Computed values

crystal  symmetry  functional  result  measured
Tl2Pd3AuSe6  P-3m1  r²SCAN  electron-phonon resistivity at 300 K 531.4 micro-ohm cm  -
AlPb3  #221  EAM (force field)  average volume per atom 27.4 Å3/atom  -
LiNi4Sn5  #187  r²SCAN  average volume per atom 17.9 Å3/atom  -
rock-salt HfN  Fm-3m  vdW-DF  formation enthalpy -1.89 eV/atom  formation enthalpy -88.24 kcal/mol (cubic)